First-principles data

tetragonal HgGa₂SiAs₄ (space group #121) by HSE06 → unit-cell volume 375.2 Å³, number of atoms in the cell 16